Simulation summary

crystal	space group	case	method	result
orthorhombic potassium bismuthate	Cmcm	temperature: 300	r2SCAN	largest principal value of the r2SCAN BTE lattice thermal conductivity tensor at 300 K 20.05 W m⁻¹ K⁻¹; κ$_{lat}$ along the lowest-conductivity axis (T = 300 K, r²SCAN) 2.57 W m⁻¹ K⁻¹; lattice thermal conductivity anisotropy κ$_{max}$/κ$_{min}$ at 300 K (r2SCAN) 7.8; directionally averaged lattice thermal conductivity κ$_{l}$ at 300 K for a monoisotopic composition (Peierls–Boltzmann equation, r2SCAN) 11.01 W m⁻¹ K⁻¹; r2SCAN average phonon linewidth-to-frequency ratio at 300 K 2.1 %; r2SCAN BTE 4ph share of heat-carrying phonon scattering at T = 300 K 7 %
rhombohedral I$_{6}$PbSr$_{2}$	R-3m	-	r²SCAN+rVV10	magnetization M 0.00 μB/atom
Bi2SSeTe	R3m	free-standing 2D crystal, 2-layer stack	PBE+D3(BJ)	cleavage energy 0.46 J/m2
Ruddlesden–Popper Eu$_{2}$Na$_{2}$O$_{10}$Ti$_{3}$	-	-	the free ion's multiplets	μ$_{eff}$ (free f ion, 300 K) 3.1 μB